Simulation summary

rhombohedral AuCuPd₂ (R3̄m) was studied in r2SCAN, where its E above hull equals 45 meV/atom, its energy of cohesion equals 3.95 eV atom⁻¹, its electronic DOS g(E_F) equals 0.51 per eV per atom, its γ_band equals 4.84 mJ/(mol K²), its D_calc equals 13.25 g/cc and its formation energy per atom including spin-orbit coupling equals -0.077 eV atom⁻¹.
Within r2SCAN, quasi-harmonic to first order, at constant pressure, with the electrons' part, if any, rocksalt tantalum carbide (TaC) (Fm3̄m) is found to have a r2SCAN isobaric heat capacity at 300 K of 38.0 J/(mol K). In experiments on it, the heat capacity is 36.72 J/(mol K) (300 K).
Within PBEsol+DMFT, cubic In₂Rh (Fm3̄m) is found to have a Sommerfeld parameter γ of 3.738 mJ/(mol K²).
Within r2SCAN+rVV10, monoclinic InLaCa₂Te₄ (P2/m) is found to have a C_V,m at 50 K of 107.2 J/(mol K), a C_V,m at 100 K of 164.8 J/(mol K), a C_V,m at 200 K of 189.6 J/(mol K), a C_V,m at 298 K of 195.2 J/(mol K), a C_V,m at 600 K of 198.4 J/(mol K) and a C_V,m at 1000 K of 199.2 J/(mol K).